First-principles data

Q: What does r²SCAN+U shifted to the HSE06 gap give for CsFeF4 (space group #129)?
A: The zero-frequency electronic refractive index is 1.56, the high-frequency dielectric constant ε∞ is 2.44, the refractive index at 589 nm is 1.58, the birefringence in the long-wavelength limit is 0.027, the 589 nm birefringence is 0.030 and the νd is 44.

Task: estimate the r²SCAN+rVV10 shifted to the HSE06 gap result for Rb3HClF (space group #11).
Answer: zero-frequency electronic refractive index 1.54, high-frequency dielectric constant ε∞ 2.37, refractive index at 589 nm 1.56, birefringence in the long-wavelength limit 0.006, 589 nm birefringence 0.006 and νd 34

Task: estimate the r²SCAN+U shifted to the HSE06 gap result for PbFeF5 (space group #15).
Answer: zero-frequency electronic refractive index 1.65, high-frequency dielectric constant ε∞ 2.73, refractive index at 589 nm 1.69, birefringence in the long-wavelength limit 0.048, 589 nm birefringence 0.055 and νd 28

Q: What does r²SCAN shifted to the HSE06 gap give for La2PdO4 (space group Cmce)?
A: The zero-frequency electronic refractive index is 2.52, the high-frequency dielectric constant ε∞ is 6.34, the refractive index at 589 nm is 4.37, the birefringence in the long-wavelength limit is 0.588, the 589 nm birefringence is 3.019 and the photon energy hν at the 1 per micron onset of direct absorption is 2.02 eV.

Task: estimate the r²SCAN+rVV10 shifted to the HSE06 gap result for TlCdTeBr (space group #156).
Answer: zero-frequency electronic refractive index 2.51, high-frequency dielectric constant ε∞ 6.30, refractive index at 589 nm 2.81, birefringence in the long-wavelength limit 0.153, 589 nm birefringence 0.280 and photon energy hν at the 1 per micron onset of direct absorption 2.44 eV

Q: What does r²SCAN shifted to the HSE06 gap + spin-orbit coupling give for Ba3O2At2 (space group #12)?
A: The zero-frequency electronic refractive index is 2.01, the high-frequency dielectric constant ε∞ is 4.06, the refractive index at 589 nm is 2.09, the birefringence in the long-wavelength limit is 0.102, the 589 nm birefringence is 0.123 and the νd is 19.

Q: What does r²SCAN+rVV10 shifted to the HSE06 gap give for Rb4La3YS8 (space group #166)?
A: The zero-frequency electronic refractive index is 2.13, the high-frequency dielectric constant ε∞ is 4.53, the refractive index at 589 nm is 2.23, the birefringence in the long-wavelength limit is 0.099, the 589 nm birefringence is 0.123 and the νd is 15.

Q: What does r²SCAN shifted to the HSE06 gap give for ilmenite ZnSnO3?
A: The zero-frequency electronic refractive index is 1.97, the high-frequency dielectric constant ε∞ is 3.87, the refractive index at 589 nm is 2.01, the birefringence in the long-wavelength limit is 0.043, the 589 nm birefringence is 0.043 and the νd is 31.